When LaY2Al (Immm) is calculated with r²SCAN, the ε′(633 nm) is -2.5 and the ε″(633 nm) is 22.